Calculated properties

We ran r²SCAN on NaZn(CO$_{3}$)(OH) in Pc, monoclinic (calculated at 300 K) and found that its median v$_{g}$ of heat-carrying phonons is 2.2 km/s.
We ran r²SCAN on YbRbO$_{2}$ in R$\bar{3}$m, rhombohedral (calculated at 300 K) and found that its median group velocity of heat-carrying phonons along the direction of lowest thermal conductivity is 1.6 km/s and its κ-weighted median phonon lifetime for transport along the least conductive direction is 13 ps.
We ran r²SCAN on CrBaSe$_{2}$F in P2$_{1}$/m, monoclinic (calculated at 600 K) and found that its median group velocity of heat-carrying phonons along the direction of lowest thermal conductivity is 1.4 km/s and its κ-weighted median phonon lifetime for transport along the least conductive direction is 7.9 ps.
When ZrSe$_{2}$S in P2$_{1}$/m, monoclinic (calculated at 300 K) is calculated with r2SCAN+rVV10, the median speed of heat-carrying phonons along the highest-κ direction is 2.1 km/s and the median lifetime of the phonons responsible for heat conduction along the easiest heat-flow direction is 5.6 ps.
We ran r2SCAN+U on V$_{2}$SrO$_{5}$ in Pmmn, orthorhombic (calculated at 300 K) and found that its median group velocity of heat-carrying phonons along the direction of lowest thermal conductivity is 2.2 km/s and its κ-weighted median phonon lifetime for transport along the least conductive direction is 11 ps.
We ran r2SCAN+rVV10 on IrBr$_{3}$ in C2/m, monoclinic (calculated at 600 K) and found that its median group velocity of heat-carrying phonons along the direction of lowest thermal conductivity is 1.0 km/s and its κ-weighted median phonon lifetime for transport along the least conductive direction is 20 ps.
We ran r²SCAN on InBa$_{2}$O$_{3}$Cl in P4/nmm, tetragonal (calculated at 300 K) and found that its median group velocity of heat-carrying phonons along the direction of lowest thermal conductivity is 1.3 km/s and its κ-weighted median phonon lifetime for transport along the least conductive direction is 14 ps.
We ran r²SCAN on AlTa$_{4}$C$_{3}$ MAX phase (calculated at 300 K) and found that its median speed of heat-carrying phonons along the highest-κ direction is 1.6 km/s and its median lifetime of the phonons responsible for heat conduction along the easiest heat-flow direction is 48 ps.
When Rb$_{3}$VO$_{8}$C in Cm, monoclinic (calculated at 300 K) is calculated with r²SCAN, the median v$_{g}$ of heat-carrying phonons is 1.9 km/s.
We ran r²SCAN on HfCu$_{2}$Te$_{3}$ in C2/m, monoclinic (calculated at 600 K) and found that its median group velocity of heat-carrying phonons along the direction of lowest thermal conductivity is 1.2 km/s and its κ-weighted median phonon lifetime for transport along the least conductive direction is 16 ps.
We ran r²SCAN on SmPS in Pnma, orthorhombic (calculated at 300 K) and found that its median speed of heat-carrying phonons along the highest-κ direction is 1.9 km/s and its median lifetime of the phonons responsible for heat conduction along the easiest heat-flow direction is 12 ps.
We ran r2SCAN+rVV10 on TiPbO$_{3}$ in R$\bar{3}$, rhombohedral (calculated at 300 K) and found that its median group velocity of heat-carrying phonons along the direction of lowest thermal conductivity is 1.0 km/s and its κ-weighted median phonon lifetime for transport along the least conductive direction is 20 ps.
When CaSnIrO6 in P-31c (at 600 K) is calculated with r²SCAN, the median speed of heat-carrying phonons along the highest-κ direction is 2.1 km/s and the median lifetime of the phonons responsible for heat conduction along the easiest heat-flow direction is 5.5 ps.
When brannerite-type V$_{2}$MgO$_{6}$ (calculated at 600 K) is calculated with r2SCAN+rVV10, the median speed of heat-carrying phonons along the highest-κ direction is 3.0 km/s and the median lifetime of the phonons responsible for heat conduction along the easiest heat-flow direction is 0.89 ps.
We ran r²SCAN on GaP$_{3}$O$_{9}$ in P2$_{1}$/c, monoclinic (calculated at 600 K) and found that its median v$_{g}$ of heat-carrying phonons is 2.5 km/s.
We ran r²SCAN on MgSiO3 post-perovskite in Cmcm (at 600 K) and found that its median speed of heat-carrying phonons along the highest-κ direction is 4.4 km/s and its median lifetime of the phonons responsible for heat conduction along the easiest heat-flow direction is 0.62 ps.
When LaKO$_{2}$ in R$\bar{3}$m, rhombohedral (calculated at 300 K) is calculated with r²SCAN, the median group velocity of heat-carrying phonons along the direction of lowest thermal conductivity is 2.0 km/s and the κ-weighted median phonon lifetime for transport along the least conductive direction is 14 ps.
When CsNdCdTe3 in Cmcm (at 300 K) is calculated with r2SCAN+rVV10, the median speed of heat-carrying phonons along the highest-κ direction is 1.2 km/s and the median lifetime of the phonons responsible for heat conduction along the easiest heat-flow direction is 12 ps.
When Ga$_{2}$MnTeO$_{8}$ in Cmmm, orthorhombic (calculated at 600 K) is calculated with r2SCAN+U, the median group velocity of heat-carrying phonons along the direction of lowest thermal conductivity is 2.8 km/s and the κ-weighted median phonon lifetime for transport along the least conductive direction is 4.3 ps.
When MgPSeS$_{2}$ in C2/m, monoclinic (calculated at 300 K) is calculated with r2SCAN+rVV10, the median group velocity of heat-carrying phonons along the direction of lowest thermal conductivity is 1.8 km/s and the κ-weighted median phonon lifetime for transport along the least conductive direction is 34 ps.
We ran r2SCAN+U on CoCs$_{2}$O$_{3}$ in Cmce, orthorhombic (calculated at 300 K) and found that its median speed of heat-carrying phonons along the highest-κ direction is 1.6 km/s and its median lifetime of the phonons responsible for heat conduction along the easiest heat-flow direction is 5.4 ps.
When FeMg$_{2}$Na$_{2}$H$_{8}$ in Pbam, orthorhombic (calculated at 300 K) is calculated with r²SCAN, the median v$_{g}$ of heat-carrying phonons is 3.6 km/s.
We ran r2SCAN+rVV10 on C$_{3}$H$_{4}$LiN$_{7}$O in P$\bar{1}$, triclinic (calculated at 300 K) and found that its median group velocity of heat-carrying phonons along the direction of lowest thermal conductivity is 1.6 km/s.
We ran r²SCAN on RbAu(SeO4)2 in C2/m (at 300 K) and found that its median speed of heat-carrying phonons along the highest-κ direction is 2.0 km/s.
We ran r2SCAN+rVV10 on ZnSr$_{2}$SbP in Cmc2$_{1}$, orthorhombic (calculated at 600 K) and found that its median group velocity of heat-carrying phonons along the direction of lowest thermal conductivity is 1.7 km/s and its κ-weighted median phonon lifetime for transport along the least conductive direction is 10 ps.
When Sn3O4 in P21/c (at 600 K) is calculated with r2SCAN+rVV10, the median speed of heat-carrying phonons along the highest-κ direction is 1.9 km/s and the median lifetime of the phonons responsible for heat conduction along the easiest heat-flow direction is 13 ps.
We ran r²SCAN on Ge$_{2}$B$_{2}$O$_{5}$ in P1, triclinic (calculated at 300 K) and found that its median speed of heat-carrying phonons along the highest-κ direction is 2.7 km/s and its median lifetime of the phonons responsible for heat conduction along the easiest heat-flow direction is 12 ps.
We ran r²SCAN on Sr$_{5}$O$_{13}$P$_{3}$ in P6$_{3}$/m, hexagonal (calculated at 300 K) and found that its median v$_{g}$ of heat-carrying phonons is 2.8 km/s.
We ran r²SCAN on CaGeP$_{2}$O$_{8}$ in C2/c, monoclinic (calculated at 300 K) and found that its median speed of heat-carrying phonons along the highest-κ direction is 3.1 km/s and its median lifetime of the phonons responsible for heat conduction along the easiest heat-flow direction is 4.0 ps.
When Fe$_{2}$RbSe$_{3}$ in Cmcm, orthorhombic (calculated at 300 K) is calculated with r2SCAN+rVV10, the median speed of heat-carrying phonons along the highest-κ direction is 1.2 km/s and the median lifetime of the phonons responsible for heat conduction along the easiest heat-flow direction is 3.6 ps.
We ran r2SCAN+rVV10 on Pb2BiAuTe2S3 in Pmmn (at 300 K) and found that its median speed of heat-carrying phonons along the highest-κ direction is 1.3 km/s and its median lifetime of the phonons responsible for heat conduction along the easiest heat-flow direction is 4.2 ps.
When SnGaBa$_{2}$P in P2$_{1}$/m, monoclinic (calculated at 300 K) is calculated with r2SCAN+rVV10, the median group velocity of heat-carrying phonons along the direction of lowest thermal conductivity is 1.1 km/s and the κ-weighted median phonon lifetime for transport along the least conductive direction is 18 ps.